Simulation summary

crystal	space group	case	functional	remark	result
triclinic Ba₂LaGaSe₅	P-1	-	r2SCAN+rVV10	-	electron effective mass 0.63 m0
TiO₂(112) [I4₁/amd] on a Bi₂SiO₅(100) [Cmc2₁] substrate	-	-	r2SCAN+rVV10	-	smallest cross-interface atomic separation 2.02 Å; interface dipole Δ 0.548 eV
hexagonal ZrCu₂Sn	P6₃/mmc	-	MS0	doubtful: it includes the strain energy of another functional's geometry	heat of formation -0.40 eV/atom
trigonal BaFePtO₆	P-31c	AFM stacking of FM (0001) layers	MN12-SX	-	maximum local spin moment 2.776 μ_B
tetragonal Y₃Sc₂In₂N₇	I4/mmm	-	r²SCAN	-	calculated bandgap energy 0.74 eV
Nb2FeRu5B2	P4/mbm	-	r²SCAN	-	Nb-site Vzz 3.58 ×10²¹ V/m²; η of the EFG at Nb 0.36; Nb quadrupolar coupling constant CQ (absolute value) 27.7 MHz; frequency of the uppermost Nb NQR line 4.57 MHz; Fe-site Vzz -0.80 ×10²¹ V/m²; η of the EFG at Fe 0.00
monoclinic C₁₀H₆B₂N₄F₄	C2/m	-	r2SCAN+rVV10	-	calculated smallest valence-to-conduction band separation at the same k-point 4.03 eV
CuHg2AlTe4	I-42m	-	GGA-PBEsol	-	mean atomic volume 30.4 Å^3/atom
trigonal NbWTiO₉	P3m1	in the unit cell of NbWIrO₉	HSE	-	total magnetic moment per atom 0.25 μB per atom
orthorhombic YPdGa₄	Cmcm	-	r²SCAN	-	absorptive part of the interband relative permittivity at 0.5 eV 73; absorptive part of the interband relative permittivity at 0.75 eV 56; absorptive part of the interband relative permittivity at 1 eV 43; absorptive part of the interband relative permittivity at 1.25 eV 35; absorptive part of the interband relative permittivity at 1.5 eV 37; absorptive part of the interband relative permittivity at 2 eV 30
orthorhombic Co₃Ge	Cmcm	-	r²SCAN	-	mean atomic volume 11.3 Å^3/atom
LiCrGe2O6	P21/c	-	GGA-PBEsol	-	heat of formation -1.85 eV/atom
orthorhombic LaPd₆Cu₆	Immm	-	r²SCAN	-	electronic density of states at the Fermi level N(EF) 0.30 per eV per atom
tetragonal V₃FeRu₂	P4/mmm	-	r2SCAN+SOC	-	μ_orb of Ru (spins ∥ a) 0.009 μ_B
monoclinic TiMn₂S₆	C2/m	-	DFT-LDA	-	total magnetic moment per atom 0.62 μB per atom
cubic ordered FeIr₂In₀.₇₅Ga₀.₂₅	Pm-3m	in the unit cell of Fe₄Co₈In₃Ga	GGA-PBEsol	-	total magnetic moment per atom 1.02 μB per atom